First-principles data

LaPd₄As₂ in P4₂/mnm was studied in DFT (r2SCAN), where its unit cell volume equals 249.9 Å³, its number of atoms in the cell equals 14 and its volume per atom equals 17.85 Å³. Within SCAN, Cs₂AuSbCl₆ in Fm-3m is found to have a cell volume V of 1207 Å³, a number of atoms in the cell of 40 and a volume per atom of 30.18 Å³. Within DFT-PBEsol, Mg₃Rh₂Cu in Cmmm is found to have a volume of the conventional unit cell of 176.0 Å³, a number of formula units Z of 2 and a volume per atom of 14.66 Å³. Mg₂TeSe in Cm was studied in DFT (LDA), where its unit cell volume (16 atoms) equals 457.9 Å³ and its volume per atom equals 28.62 Å³.